Calculated properties

Within r²SCAN, LiLa2AuO2Se2 (P-4m2) is found to have a volume of the unit cell of 154.5 Å³ and a number of atoms in the cell of 8.

CuPt-ordered Ga2AsP (R3m) was studied in r²SCAN, where its volume of the unit cell (hexagonal axes) equals 257.6 Å³ and its number of formula units Z equals 3.

GeSi₇ (Cm, #8) was studied in r²SCAN, where its volume of the unit cell equals 327.1 Å³, its number of atoms in the cell equals 16 and its volume per atom equals 20.44 Å³.

GeO (P4/nmm) was studied in rVV10, where its volume of the unit cell (4 atoms) equals 60.17 Å³.

Within PBEsol, Hf₃N₂O₃ (Cmcm, #63) is found to have a volume of the unit cell of 442.1 Å³ and a number of atoms in the cell of 32.

Within r2SCAN+rVV10, Y₃Br₄ (P2₁/m, #11) is found to have a volume of the unit cell of 421.1 Å³ and a number of formula units Z of 2.

Within r²SCAN, CuSiP₂ (P4̄m2, #115) is found to have a volume of the unit cell (4 atoms) of 70.31 Å³.

Within PET-OMat-S (machine-learned potential), Ag7Pb (Fm-3m) is found to have a volume of the unit cell of 614.4 Å³ and a number of atoms in the cell of 32.

Within MACE-MPA-0+D3(BJ) (machine-learned potential), Be2MgZn2O5 (Cm) is found to have a volume of the unit cell (Z = 2) of 193.6 Å³ and a volume per atom of 9.680 Å³.

CaCu3Mn2Ru2O12 (C2/m) was studied in r2SCAN+U, where its volume of the unit cell equals 402.8 Å³, its number of formula units Z equals 2 and its volume per atom equals 10.07 Å³.

Within r²SCAN, Li3InN2 (Ia-3) is found to have a volume of the unit cell (96 atoms) of 1028 Å³ and a volume per atom of 10.71 Å³.

Within PBE, Ni3Si (Pm-3m) is found to have a volume of the unit cell (Z = 1) of 43.28 Å³.

Within rev-vdW-DF2, Hf2VSe4Te2 (C2/m) is found to have a volume of the unit cell (18 atoms) of 448.9 Å³ and a volume per atom of 24.94 Å³.

Within PBE, Li₃SrAlTe₄ (P4̄3m, #215) is found to have a volume of the unit cell of 286.4 Å³ and a number of atoms in the cell of 9.

Sc7Si2Te2 (Imm2) was studied in r²SCAN, where its volume of the unit cell (22 atoms) equals 488.0 Å³.

MgPd₂In₂ (P3̄m1, #164) was studied in optB86b-vdW, where its volume of the unit cell equals 96.95 Å³, its number of formula units Z equals 1 and its volume per atom equals 19.39 Å³.